Computed values

potassium hexafluorotechnetate(IV) in #164
functional: r²SCAN and HSE06
electronic permittivity: 2.21
ionic permittivity: 4.44
refractive index: 1.49
birefringence: 0.023
reflectance below the gap: 0.038
electronic polarisability: 9.15 Å³ per formula unit

IrGe4 in P3121, -1.5% biaxial strain in the (0001) plane
functional: DFT (PBEsol)
density of states within about 0.4 eV of the Fermi level: 0.253 states/eV per atom
energy relative to the unstrained cell: 5.934 meV/atom
mean in-plane stress, positive in tension: -3.607 GPa

Sn6Si3C in #119
functional: DFT (r2SCAN)
computed band gap: 0.0 eV

PbSnBe2PAs3 in #1
functional: DFT (PBEsol)
volume: 22 Å³/atom

Sr6YRhB6O18 in #148
functional: DFT (r2SCAN)
remark: without LO-TO splitting
top optical phonon: 1317 cm-1

Al3Mo4 in #139
functional: DFT (r2SCAN)
absorption of a small sphere in water (400 to 700 nm): 6.7 μm²/μm³
absorption of a small sphere in water (700 to 1350 nm): 3.8 μm²/μm³

GdNaO2 in #141
functional: DFT (r2SCAN)
electron mass (in the ab plane): 0.50 m_e
electron mass (along c): 0.37 m_e

AgBS4O14 in P21/c
functional: DFT (r2SCAN)
electrons per atom (filled shells, O 2p): 4.6
band centre from the valence band top (filled shells, O 2p): -4.16 eV

IrSrSi3 in #107
functional: DFT (r2SCAN)
colour CIELAB (L*): 80
colour CIELAB (a*): 1
colour CIELAB (b*): 11
colour CIELAB (C*): 11

NiZn4 in P213
functional: DFT (r2SCAN)
energy of formation: -0.2 eV/atom

Ag2CaS2 in #164, electron carriers
functional: r²SCAN with spin–orbit coupling
Seebeck coefficient at 300 K (doping 1e+18 per cm³): -296 μV/K
Seebeck coefficient at 300 K (doping 1e+19 per cm³): -123 μV/K
Seebeck coefficient at 300 K (doping 1e+20 per cm³): -34 μV/K

UMg2K3S6 in #12
functional: hybrid DFT (HSE06)
computed band gap: 2.8 eV

Al10Ir2Ca in #63
functional: DFT (r2SCAN)
states at the Fermi level per eV per atom of its element (Ca 3d): 0.16
states at the Fermi level per eV per atom of its element (Ir 5d): 0.15
states at the Fermi level per eV per atom of its element (Al 3p): 0.11

Nb2P in #51
functional: DFT (r2SCAN)
remark: metallic, and in good metals electrons carry most of the heat
bulk over shear modulus: 1.84
longitudinal sound speed: 6.96 km/s
transverse sound speed: 3.90 km/s
mean sound speed: 4.35 km/s
Debye temperature: 514 K
minimum lattice thermal conductivity: 1.3 W/(m K)

Mg on diamond(001)
functional: r²SCAN with HSE06 band edges
remark: this method failed its lab check
electron barrier: 4.32 eV
hole barrier: 0.98 eV
expt.: Mg on C (diamond): Schottky barrier for holes = 0.94 eV ((001) face, hydrogen-terminated surface, I-V)

cubic TiN(100)/CrB-type NiB(010) stack
functional: r²SCAN+rVV10
work of separation: 2.96 J/m²
shortest distance across: 2.00 Å
contact potential: -2.35 eV

PrKS2 in #166
functional: r²SCAN+rVV10
nearest neighbours (Pr–S): 2.88 Å
nearest neighbours (K–S): 3.21 Å

Zr2TaC3 in I4/mmm
functional: DFT (r2SCAN)
resistivity times mean free path along worst axis: 13.9 ×10⁻¹⁶ Ω m²

Li2PdPb2 in Fddd
functional: DFT (r2SCAN)
mean Bader charge (Li): 0.87 e
mean Bader charge (Pd): -1.04 e
mean Bader charge (Pb): -0.35 e

NaSbTe3O12·H2O in #1
functional: DFT (r2SCAN)
net moment: 0.0 μB/atom

Y2WN4 in Fddd
functional: evGW@r²SCAN
computed band gap: 2.3 eV

La3Ge3Cl2 in #12, electron carriers
functional: r²SCAN with spin–orbit coupling
remark: The undoped crystal's own electrons and holes change the coefficient by 10 μV/K or more up to 10²¹ per cm³ at 300 K, up to 10²¹ at 600 K and up to 10²¹ at 900 K, and the second set's often at heavier doping and lower temperature too. Those values hang on the overlap, and on giving electrons and holes the same relaxation time. r2SCAN can close a real gap. HSE06 gives these bands no gap
Seebeck coefficient at 300 K (doping 1e+18 per cm³): -10 μV/K
Seebeck coefficient at 300 K (doping 1e+19 per cm³): -10 μV/K
Seebeck coefficient at 300 K (doping 1e+20 per cm³): -9 μV/K
Seebeck coefficient at 300 K (doping 1e+21 per cm³): -6 μV/K

NaTcO5P in #15
functional: r²SCAN shifted to the HSE06 gap
computed onset above band gap: 0.05 eV
onset of direct absorption at 10 per μm: 3.24 eV
direct absorption at 589 nm: 0.00 per μm
efficiency of an ideal solar cell 0.5 μm thick by direct absorption: 8.8 %

PbAt2 in #166
functional: hybrid DFT (HSE06)
computed least direct gap: 2.11 eV
computed band gap with spin-orbit coupling: 0.76 eV
computed least direct gap with spin-orbit coupling: 0.76 eV